Calculated properties

Formula	Space group	Theory	Conventional cell volume [Å³]	Number of formula units Z
Co2 Pd1 Ru1 Si8	Pmmm	PET-OMat-S (machine-learned potential)	170.5	1